Calculated properties

Formula	Symmetry	System	Theory	Remark	Defect formation energy E^f for a mid-gap Fermi level [eV]
Li2Mg2S3O12	Pbcn, No. 60	substitutional Zn impurity at the Li site, defect formation energy minimized over growth conditions	r²SCAN with HSE06 band edges	further charges may be stable	1.56
AgGaTe2	I-42d	Ag on Ga's site, in the growth that favours it most	r²SCAN+rVV10 with HSE06 band edges	-	0.59
Ti5BaO11	P21/c, No. 14	substitutional N impurity at the O site, site 4e, (x, y, z) = (0.48, 0.24, 0.24), μ limit with the lowest defect E_form	r²SCAN with HSE06 band edges	further charges may be stable	2.20
double perovskite WMgCa2O6	-	H interstitial defect, defect formation energy minimized over growth conditions	r²SCAN with HSE06 band edges	further charges may be stable	0.42
2H-ScCuO2	P63/mmc, No. 194	substitutional Mg impurity at the Sc site, defect formation energy minimized over growth conditions	r²SCAN with HSE06 band edges	further charges may be stable	-0.66
AlCdCuTe3	Cm, No. 8	substitutional N impurity at the Te site, 2a (0.15, 0, 0.88), allowed μ_i giving the lowest defect ΔH_f	r²SCAN+rVV10 with HSE06 band edges	-	2.67
SnI4O12	P-1, No. 2	H interstitial defect, assuming phase equilibrium with the bulk decomposition products	r²SCAN+rVV10 with HSE06 band edges	further charges may be stable	1.00
AlGa2N3	Imm2, No. 44	N vacancy, 4d position, fractional coordinates 0, 0.16, 0.76, optimal growth conditions for forming this defect	r²SCAN with HSE06 band edges	-	1.81